Computed values

| formula | symmetry | method | remark | result |
|---|---|---|---|---|
| Cd2MgSSe2 | Cmc21, #36 | r2SCAN+rVV10 | - | total spin moment per formula unit 0.00 μB |
| MnNTi | I-4m2, #119 | r2SCAN | another spin order may be lower | total spin moment 2.87 μB/formula unit |
| Hg2CdZnS4 | I-4 | r2SCAN+rVV10 | - | net magnetic moment 0.00 μB per formula unit |
| CuGdSi | P4/nmm, #129 | r2SCAN | another spin order may be lower | total magnetic moment 7.31 μB/formula unit |
| MgNi2O4 | Pmmn, #59 | r2SCAN+U | - | net magnetic moment 0.00 μB per formula unit |
| MnPbSc4 | F-43m, #216 | PBE | - | net moment 0.32 μB/formula unit |
| CoNiAl2 | Fm-3m | r2SCAN | - | net magnetic moment 1.22 μB per formula unit |
| BaCsPS4 | Pnma, #62 | HSEsol | - | total magnetic moment 0.00 μB/formula unit |
| Fe2Ni2Pt3Rh | Cmmm, #65 | WC | another spin order may be lower | total spin moment 9.38 μB/formula unit |
| Al2Se3 | P61 | r2SCAN | - | magnetic moment 0.00 μB per formula unit |
| AlFe4Mo10 | Amm2, #38 | PBE | another spin order may be lower | total magnetic moment 3.21 μB per formula unit |
| NiRh2Ru | Pmmm, #47 | r2SCAN | - | net magnetic moment per formula unit 0.00 μB |